Simulation summary

crystal & space group & case & theory & remark & result \\
\hline
Ir₂Pt & P3̄m1 & - & DFT (LDA) & - & elastic constant C13 226.5 GPa; elastic constant C33 642.3 GPa; elastic constant C44 156.7 GPa; Poisson's ratio (Hill average) 0.296; longitudinal speed of sound in a polycrystal 5.142 km/s; transverse speed of sound in a polycrystal 2.766 km/s \\
TiAg & P4/mmm & - & SG4 & - & elastic constant C13 102.5 GPa; elastic constant C33 191.6 GPa; elastic constant C44 77.53 GPa; Poisson's ratio (Hill average) 0.356; longitudinal speed of sound in a polycrystal 4.751 km/s; transverse speed of sound in a polycrystal 2.245 km/s \\
BaSb₂B₂O₇ & R32 & - & DFT-PBEsol & - & elastic constant C13 48.48 GPa; elastic constant C33 97.96 GPa; elastic constant C44 17.38 GPa; Poisson's ratio (Hill average) 0.359; longitudinal speed of sound in a polycrystal 4.709 km/s; transverse speed of sound in a polycrystal 2.205 km/s \\
Sc₂SeS & R3m & - & DFT-PBEsol & - & elastic constant C13 67.99 GPa; elastic constant C33 190.3 GPa; elastic constant C44 76.91 GPa; Poisson's ratio (Hill average) 0.240; longitudinal speed of sound in a polycrystal 6.375 km/s; transverse speed of sound in a polycrystal 3.726 km/s \\
α-Ta2C & P-3m1 & - & DFT-HSE06 & - & elastic constant C13 146.1 GPa; elastic constant C33 546.0 GPa; elastic constant C44 136.1 GPa; Poisson's ratio (Hill average) 0.272; longitudinal speed of sound in a polycrystal 5.637 km/s; transverse speed of sound in a polycrystal 3.156 km/s \\
BaSrCa₂P₂O & I4mm & - & DFT-PBEsol & - & elastic constant C13 27.09 GPa; elastic constant C33 97.89 GPa; elastic constant C44 29.33 GPa; Poisson's ratio (Hill average) 0.226; longitudinal speed of sound in a polycrystal 5.330 km/s; transverse speed of sound in a polycrystal 3.171 km/s \\
Ir₂NiGa & P4/mmm & - & DFT-HSE06 & - & elastic constant C13 248.2 GPa; elastic constant C33 330.5 GPa; elastic constant C44 181.9 GPa; Poisson's ratio (Hill average) 0.329; longitudinal speed of sound in a polycrystal 5.069 km/s; transverse speed of sound in a polycrystal 2.560 km/s \\
BiGaO₂S & P4mm & - & BEEF-vdW & - & elastic constant C13 47.64 GPa; elastic constant C33 127.8 GPa; elastic constant C44 25.17 GPa; Poisson's ratio (Hill average) 0.312; longitudinal speed of sound in a polycrystal 4.573 km/s; transverse speed of sound in a polycrystal 2.390 km/s \\
Ga₄Al₃Sb₇ & R3m & - & DFT-PBEsol & - & elastic constant C13 26.93 GPa; elastic constant C33 104.3 GPa; elastic constant C44 26.88 GPa; Poisson's ratio (Hill average) 0.258; Vickers hardness (empirical estimate) 4.583 GPa; longitudinal speed of sound in a polycrystal 4.318 km/s \\
MoCo₇ & P6̄m2 & - & DFT-r2SCAN & doubtful & elastic constant C13 136.5 GPa; elastic constant C33 246.8 GPa; elastic constant C44 91.52 GPa; largest spin moment on one atom 2.022 μB; Poisson's ratio (Hill average) 0.321; longitudinal speed of sound in a polycrystal 5.794 km/s \\
TaPd₂Au & I4/mmm & - & HISS & - & elastic constant C13 182.1 GPa; elastic constant C33 321.3 GPa; elastic constant C44 109.1 GPa; Poisson's ratio (Hill average) 0.348; longitudinal speed of sound in a polycrystal 4.611 km/s; transverse speed of sound in a polycrystal 2.227 km/s \\
Cs₃Au₂I & P4/mmm & - & DFT (LDA) & - & elastic constant C13 16.25 GPa; elastic constant C33 35.73 GPa; elastic constant C44 12.18 GPa; Poisson's ratio (Hill average) 0.272; longitudinal speed of sound in a polycrystal 2.235 km/s; transverse speed of sound in a polycrystal 1.250 km/s \\
Ir₂Si & I4/mmm & lattice fixed to that of Pt₂Si & DFT-r2SCAN & - & elastic constant C13 132.4 GPa; elastic constant C33 310.1 GPa; elastic constant C44 40.90 GPa; Poisson's ratio (Hill average) 0.381 \\
BiInF₆ & R3̄ & - & DFT-r2SCAN & - & elastic constant C13 14.28 GPa; elastic constant C33 47.38 GPa; elastic constant C44 28.42 GPa; Poisson's ratio (Hill average) 0.059; longitudinal speed of sound in a polycrystal 2.305 km/s; transverse speed of sound in a polycrystal 1.578 km/s \\
In₄C₂SSe & I4̄ & - & DFT-PBEsol & - & elastic constant C13 67.31 GPa; elastic constant C33 108.0 GPa; elastic constant C44 51.35 GPa; Poisson's ratio (Hill average) 0.308; longitudinal speed of sound in a polycrystal 4.725 km/s; transverse speed of sound in a polycrystal 2.490 km/s \\
SrCu2Al & R-3m & - & DFT-HSE06 & - & elastic constant C13 14.79 GPa; elastic constant C33 83.75 GPa; elastic constant C44 13.06 GPa; Poisson's ratio (Hill average) 0.276; longitudinal speed of sound in a polycrystal 4.374 km/s; transverse speed of sound in a polycrystal 2.433 km/s \\
IrC₆N₆H₃ & P3̄1m & - & DFT-PBEsol & - & elastic constant C13 78.02 GPa; elastic constant C33 132.1 GPa; elastic constant C44 78.31 GPa; Poisson's ratio (Hill average) 0.301; longitudinal speed of sound in a polycrystal 5.696 km/s; transverse speed of sound in a polycrystal 3.038 km/s \\
In₈P₇As & P3m1 & - & DFT-PBEsol & - & elastic constant C13 35.89 GPa; elastic constant C33 127.2 GPa; elastic constant C44 25.57 GPa; Poisson's ratio (Hill average) 0.295; Vickers hardness (empirical estimate) 4.677 GPa; longitudinal speed of sound in a polycrystal 4.668 km/s \\
BaMg₅P₄ & P3̄m1 & - & DFT-PBEsol & - & elastic constant C13 32.10 GPa; elastic constant C33 104.2 GPa; elastic constant C44 37.03 GPa; Poisson's ratio (Hill average) 0.273; longitudinal speed of sound in a polycrystal 5.908 km/s; transverse speed of sound in a polycrystal 3.304 km/s \\
Co4Ga3Ge & P4/mmm & - & DFT-PBEsol & - & elastic constant C13 165.0 GPa; elastic constant C33 245.3 GPa; elastic constant C44 78.17 GPa; largest spin moment on one atom 0.579 μB; Poisson's ratio (Hill average) 0.356; longitudinal speed of sound in a polycrystal 5.439 km/s \\
Li₃Lu₂ScSe₆ & P3̄1m & - & DFT-PBEsol & - & elastic constant C13 13.82 GPa; elastic constant C33 84.83 GPa; elastic constant C44 23.78 GPa; Poisson's ratio (Hill average) 0.219; longitudinal speed of sound in a polycrystal 3.870 km/s; transverse speed of sound in a polycrystal 2.322 km/s \\
AuAlSnSe₄ & I4̄ & - & HISS & - & elastic constant C13 30.79 GPa; elastic constant C33 56.40 GPa; elastic constant C44 24.95 GPa; Poisson's ratio (Hill average) 0.279; longitudinal speed of sound in a polycrystal 3.222 km/s; transverse speed of sound in a polycrystal 1.783 km/s \\
BeZnSi₂As₄ & I4̄ & - & N12 & - & elastic constant C13 56.82 GPa; elastic constant C33 134.9 GPa; elastic constant C44 69.45 GPa; Poisson's ratio (Hill average) 0.227; longitudinal speed of sound in a polycrystal 5.849 km/s; transverse speed of sound in a polycrystal 3.476 km/s \\
AlPSnS & P3m1 & - & rev-vdW-DF2 & - & elastic constant C13 15.45 GPa; elastic constant C33 29.41 GPa; elastic constant C44 12.85 GPa; Poisson's ratio (Hill average) 0.239 \\